{"compound": "PbTiO3", "space_group": "P21/c, monoclinic", "method": "DFT (r2SCAN)", "volume of the conventional unit cell (Z = 4) [Å³]": 315.8}
{"compound": "ordered Sn0.5Si0.5P", "space_group": "I-42d, tetragonal", "method": "hybrid DFT (HSE06)", "volume of the conventional unit cell (16 atoms) [Å³]": 342.2}